Calculated properties

ZnPt5Pd2 (space group I4/mmm) by r²SCAN -> formation energy relative to the convex hull 0.0 meV per atom, cohesive energy per atom 4.98 eV per atom, density of states at the Fermi level 0.83 per eV per atom, band value of the electronic specific heat coefficient 15.68 mJ/(mol K²), crystal density 17.45 g/cm3, formation energy E_f calculated with spin–orbit coupling (SOC) -0.207 eV per atom
Zn6Hf2Sc (space group P6/mmm) by r²SCAN -> formation energy relative to the convex hull 7 meV per atom, cohesive energy per atom 3.16 eV per atom, density of states at the Fermi level 0.51 per eV per atom, band value of the electronic specific heat coefficient 10.80 mJ/(mol K²), crystal density 8.80 g/cm3, formation energy E_f calculated with spin–orbit coupling (SOC) -0.320 eV per atom
InAg2La5 (space group I4/mcm) by r²SCAN -> formation energy relative to the convex hull 24 meV per atom, cohesive energy per atom 3.78 eV per atom, density of states at the Fermi level 1.06 per eV per atom, band value of the electronic specific heat coefficient 20.08 mJ/(mol K²), crystal density 6.77 g/cm3
Ba2GeP2 (space group P21/c) by r2SCAN+rVV10 -> molar heat capacity at constant volume at 50 K 47.5 J/(mol K), molar heat capacity at constant volume at 100 K 84.5 J/(mol K), molar heat capacity at constant volume at 200 K 110.0 J/(mol K), molar heat capacity at constant volume at 298 K 117.5 J/(mol K), molar heat capacity at constant volume at 600 K 123.0 J/(mol K), molar heat capacity at constant volume at 1000 K 124.0 J/(mol K)
Ag4Y5La (space group P4/mmm) by r²SCAN -> formation energy relative to the convex hull 19 meV per atom, cohesive energy per atom 3.84 eV per atom, density of states at the Fermi level 0.80 per eV per atom, band value of the electronic specific heat coefficient 18.8 mJ/(mol K²), crystal density 6.43 g/cm3
Mg8Ca (space group I4/mmm) by r²SCAN -> formation energy relative to the convex hull 41 meV per atom, cohesive energy per atom 1.76 eV per atom, density of states at the Fermi level 0.47 per eV per atom, band value of the electronic specific heat coefficient 9.90 mJ/(mol K²), crystal density 1.77 g/cm3
ZnHfSr2 (space group Pmma) by PET-MAD, harmonic, on a structure that the potential relaxed and DFT didn't -> ω_upper/ω_lower of the lowest phonon gap (MLIP, 1 if none) 1, zero-point vibrational energy (ZPVE) from a machine-learning interatomic potential 17.4 meV per atom, MLIP vibrational entropy S_vib at 298 K 189.2 J/(mol K)
iridarsenite (IrAs2) by PET-OMAD-S (machine-learned potential) -> wavenumber of the lowest-lying optical phonon at the Brillouin zone centre (negative if imaginary) 93.21 cm⁻¹, average linear CTE at room temperature 6.391 10⁻⁶/K, macroscopic Grüneisen parameter at room temperature 1.332, constant-pressure heat capacity (Cp) at room temperature 69.75 J/(mol K), third-law entropy at 298.15 K 87.39 J/(mol K)
ZnRh2Ca3 (space group R-3c) by r²SCAN -> formation energy relative to the convex hull 79 meV per atom, cohesive energy per atom 3.46 eV per atom, density of states at the Fermi level 0.39 per eV per atom, band value of the electronic specific heat coefficient 5.52 mJ/(mol K²), crystal density 4.49 g/cm3
NiMnZr4As2 (space group Pm) by r²SCAN -> formation energy relative to the convex hull 66 meV per atom, cohesive energy per atom 5.36 eV per atom, density of states at the Fermi level 0.50 per eV per atom, band value of the electronic specific heat coefficient 9.44 mJ/(mol K²), crystal density 7.18 g/cm3
Mn3MgO7 (space group R-3) by r2SCAN+U -> molar heat capacity at constant volume at 50 K 13 J/(mol K), molar heat capacity at constant volume at 100 K 48 J/(mol K), molar heat capacity at constant volume at 200 K 133 J/(mol K), molar heat capacity at constant volume at 298 K 189 J/(mol K), molar heat capacity at constant volume at 600 K 248 J/(mol K), molar heat capacity at constant volume at 1000 K 264 J/(mol K)
MgBiBa2O6 (space group Fm-3m) by r²SCAN -> formation energy relative to the convex hull 69 meV per atom, cohesive energy per atom 4.69 eV per atom, density of states at the Fermi level 0.55 per eV per atom, band value of the electronic specific heat coefficient 12.9 mJ/(mol K²), crystal density 6.90 g/cm3, formation energy E_f calculated with spin–orbit coupling (SOC) -2.131 eV per atom
Na3MnSn3Se8 (space group R-3m) by r2SCAN+rVV10 -> formation energy relative to the convex hull 38 meV per atom, cohesive energy per atom 3.37 eV per atom, density of states at the Fermi level 0.27 per eV per atom, band value of the electronic specific heat coefficient 9.6 mJ/(mol K²), crystal density 4.96 g/cm3, formation energy E_f calculated with spin–orbit coupling (SOC) -0.773 eV per atom
Ga4V2Hf (space group I4/mmm) by PBEsol+DMFT -> γ_el 6.342 mJ/(mol K²)
PbFeGe (space group Ima2) by PBEsol+DMFT -> γ_el 48.21 mJ/(mol K²)
Ti2AgN (space group Cmcm) by r²SCAN -> formation energy relative to the convex hull 65 meV per atom, cohesive energy per atom 5.28 eV per atom, density of states at the Fermi level 0.45 per eV per atom, band value of the electronic specific heat coefficient 4.24 mJ/(mol K²), crystal density 6.72 g/cm3
Mg5CaAs4 (space group P-3m1) by PBEsol -> wavenumber of the lowest-lying optical phonon at the Brillouin zone centre (negative if imaginary) 64.24 cm⁻¹, average linear CTE at room temperature 15.35 10⁻⁶/K, macroscopic Grüneisen parameter at room temperature 1.440, constant-pressure heat capacity (Cp) at room temperature 236.3 J/(mol K), third-law entropy at 298.15 K 318.4 J/(mol K)
RuCoBi2O8 (space group Cmmm) by r2SCAN+U -> molar heat capacity at constant volume at 50 K 37 J/(mol K), molar heat capacity at constant volume at 100 K 102 J/(mol K), molar heat capacity at constant volume at 200 K 192 J/(mol K), molar heat capacity at constant volume at 298 K 238 J/(mol K), molar heat capacity at constant volume at 600 K 281 J/(mol K), molar heat capacity at constant volume at 1000 K 293 J/(mol K)
non-crystalline Hf37.8O35.5N26.7 by r2SCAN+rVV10 (remark: a learned potential made the glass) -> vibrational entropy S_vib at room temperature 2.51 k_B per atom, zero-point energy (ZPE) 67.5 meV per atom
Cu3Ge (space group Imm2) by r²SCAN -> formation energy relative to the convex hull 77 meV per atom, cohesive energy per atom 3.81 eV per atom, density of states at the Fermi level 0.25 per eV per atom, band value of the electronic specific heat coefficient 2.40 mJ/(mol K²), crystal density 8.75 g/cm3
Ni9TaAs2 (space group P4/mmm) by r²SCAN -> formation energy relative to the convex hull 58 meV per atom, cohesive energy per atom 4.81 eV per atom, density of states at the Fermi level 0.46 per eV per atom, band value of the electronic specific heat coefficient 13.0 mJ/(mol K²), crystal density 10.3 g/cm3, formation energy E_f calculated with spin–orbit coupling (SOC) -0.184 eV per atom
Cu2AuGaS4 (space group I-42m) by PBEsol+DMFT -> γ_el 17.560 mJ/(mol K²)
BaOs2P2 (space group I4/mmm) by r²SCAN -> formation energy relative to the convex hull 0.0 meV per atom, cohesive energy per atom 5.82 eV per atom, density of states at the Fermi level 0.34 per eV per atom, band value of the electronic specific heat coefficient 4.00 mJ/(mol K²), crystal density 9.55 g/cm3, formation energy E_f calculated with spin–orbit coupling (SOC) -0.784 eV per atom
GaNi9Mn2 (space group P4/mmm) by r²SCAN -> formation energy relative to the convex hull 3 meV per atom, cohesive energy per atom 4.49 eV per atom, density of states at the Fermi level 0.52 per eV per atom, band value of the electronic specific heat coefficient 14.6 mJ/(mol K²), crystal density 8.80 g/cm3
Nb2Mg3O8 (space group C2/m) by r²SCAN -> molar heat capacity at constant volume at 50 K 22 J/(mol K), molar heat capacity at constant volume at 100 K 83 J/(mol K), molar heat capacity at constant volume at 200 K 185 J/(mol K), molar heat capacity at constant volume at 298 K 238 J/(mol K), molar heat capacity at constant volume at 600 K 296 J/(mol K), molar heat capacity at constant volume at 1000 K 313 J/(mol K)
BN (space group P-6m2) by r2SCAN+rVV10 -> molar heat capacity at constant volume at 50 K 1.4 J/(mol K), molar heat capacity at constant volume at 100 K 4.8 J/(mol K), molar heat capacity at constant volume at 200 K 12.2 J/(mol K), molar heat capacity at constant volume at 298 K 19.4 J/(mol K), molar heat capacity at constant volume at 600 K 35.0 J/(mol K), molar heat capacity at constant volume at 1000 K 43.2 J/(mol K); vs experimental value: BN (phase not stated): heat capacity 19.71 J/(mol K) (298 K)
fluorite-type Sn2Pt (space group Fm-3m) by r²SCAN -> formation energy relative to the convex hull 0.0 meV per atom, cohesive energy per atom 4.51 eV per atom, density of states at the Fermi level 0.30 per eV per atom, band value of the electronic specific heat coefficient 2.13 mJ/(mol K²), crystal density 10.56 g/cm3, formation energy E_f calculated with spin–orbit coupling (SOC) -0.416 eV per atom
RhFe2Sc3Ge3 (space group Amm2) by r²SCAN -> formation energy relative to the convex hull 34 meV per atom, cohesive energy per atom 4.99 eV per atom, density of states at the Fermi level 0.42 per eV per atom, band value of the electronic specific heat coefficient 8.82 mJ/(mol K²), crystal density 6.44 g/cm3
YNiIn (space group P-62m) by PBEsol+DMFT -> γ_el 7.458 mJ/(mol K²)
ZnNi3Sr2Ge4 (space group P-4m2) by r²SCAN -> formation energy relative to the convex hull 38 meV per atom, cohesive energy per atom 3.92 eV per atom, density of states at the Fermi level 0.45 per eV per atom, band value of the electronic specific heat coefficient 10.7 mJ/(mol K²), crystal density 6.61 g/cm3
GaCuSrGe2 (space group I-4m2) by r²SCAN -> formation energy relative to the convex hull 48 meV per atom, cohesive energy per atom 3.63 eV per atom, density of states at the Fermi level 0.18 per eV per atom, band value of the electronic specific heat coefficient 2.10 mJ/(mol K²), crystal density 6.15 g/cm3
Cu2NiMn3O8 (space group R-3m) by r2SCAN+U -> molar heat capacity at constant volume at 50 K 29 J/(mol K), molar heat capacity at constant volume at 100 K 95 J/(mol K), molar heat capacity at constant volume at 200 K 210 J/(mol K), molar heat capacity at constant volume at 298 K 270 J/(mol K), molar heat capacity at constant volume at 600 K 326 J/(mol K), molar heat capacity at constant volume at 1000 K 340 J/(mol K)